DFT results

Crystal; Symmetry; Method; Remark; Result
WCo4Al5; P4/mmm; hybrid DFT (HSE06); doubtful; unit cell volume (10 atoms) 122.1 Å³
Tl2O; R-3m; B3LYP; it relaxed far from the starting structure; unit cell volume (hexagonal axes, Z = 6) 836.5 Å³
TiSiO4; Cmmm; DFT (PBE); -; "unit cell volume 112.4 Å³; number of formula units Z 2"
W2Mo2Si7Ge; I4mm; DFT (r2SCAN); -; "unit cell volume 326.2 Å³; number of formula units Z 2; volume per atom 13.59 Å³"
Cu2CdGeTe4; I-42m; DFT (r2SCAN); -; "unit cell volume (16 atoms) 458.5 Å³; volume per atom 28.66 Å³"
beta-Mg2SiO4; -; hybrid DFT (HSE06); -; "unit cell volume 537.2 Å³; number of atoms in the cell 56; volume per atom 9.594 Å³"
GdCuInO4; I4mm; PET-OMat-S (machine-learned potential); -; "unit cell volume 174.9 Å³; number of atoms in the cell 14"
cubic perovskite CsMnCl3; -; r2SCAN+U+rVV10; -; unit cell volume (5 atoms) 132.1 Å³
KSn2As2; R-3m; DFT (r2SCAN); -; "unit cell volume (hexagonal axes) 428.2 Å³; number of formula units Z 3; volume per atom 28.55 Å³"
vacancy-ordered double perovskite Rb2SnBr6; -; DFT (PBE); -; "unit cell volume 1342 Å³; number of atoms in the cell 36; volume per atom 37.28 Å³"
Ag3Cu3Al2; Pm; DFT (PBEsol); -; "unit cell volume 113.8 Å³; number of formula units Z 1"
CsRb2KH4; Cmmm; DFT (LDA); -; "unit cell volume (16 atoms) 373.8 Å³; volume per atom 23.36 Å³"
V4Cr2Zn3C3; C2/c; DFT (r2SCAN); -; "unit cell volume 565.0 Å³; number of formula units Z 4"
Ba2ThHf6O16; R-3; DFT (r2SCAN); -; "unit cell volume (hexagonal axes) 1017 Å³; number of atoms in the cell 75"
Zr2NbN3; Immm; r2SCAN+D3(BJ); -; "unit cell volume 137.8 Å³; number of atoms in the cell 12"
VRhGa; P-62m; DFT (r2SCAN); -; unit cell volume (Z = 3) 125.0 Å³
LuBi15Zr16O56; R-3m; DFT (r2SCAN); -; "unit cell volume (hexagonal axes) 3746 Å³; number of atoms in the cell 264"
SrCa2Te3; C2/c; DFT (PBEsol); -; unit cell volume (Z = 4) 789.5 Å³
KAsO3; P-1; DFT (r2SCAN); -; "unit cell volume (30 atoms) 528.0 Å³; volume per atom 17.60 Å³"
rutile GeO2; P4_2/mnm; SevenNet-l3i5 (machine-learned potential); -; unit cell volume (6 atoms) 58.38 Å³
Au2ZrTiO5; P-1; r2SCAN+U; -; "unit cell volume 482.0 Å³; number of formula units Z 4"
BaAs2Sb; C2/m; MACE-MPA-0 (machine-learned potential); -; "unit cell volume 501.3 Å³; number of atoms in the cell 16"
Ba2SnSe2S2; P2_1/m; SevenNet-l3i5 (machine-learned potential); -; unit cell volume (Z = 2) 457.2 Å³
LaTaGe; P4/nmm; MACE-MPA-0 (machine-learned potential); -; "unit cell volume (6 atoms) 140.1 Å³; volume per atom 23.35 Å³"
ErCl3; I4/m; r2SCAN+rVV10; -; "unit cell volume 2077 Å³; number of atoms in the cell 64"
Fe3CoNi; Cmcm; EAM (force field); doubtful: it relaxed to a cell whose proportions differ from the given one's by over 8%; "unit cell volume 229.9 Å³; number of formula units Z 4"
TaNb3C4; Pm-3m; DFT (PBEsol); -; "unit cell volume 88.00 Å³; number of formula units Z 1; volume per atom 11.00 Å³"
Cs2LiInI6; P4/mmm; DFT (PBE); -; "unit cell volume 426.7 Å³; number of atoms in the cell 10"
Na4CuF6; P-1; hybrid DFT (HSE06); -; "unit cell volume 148.6 Å³; number of formula units Z 1"
Zr2O; P-3m1; MS2; -; "unit cell volume (Z = 1) 47.93 Å³; volume per atom 15.98 Å³"
LuCu2ScS4; Pmc2_1; DFT (r2SCAN); -; "unit cell volume 300.0 Å³; number of atoms in the cell 16"
Hf2SSeTe2; P3m1; PBE+D3(BJ); -; "unit cell volume 308.8 Å³; number of formula units Z 2"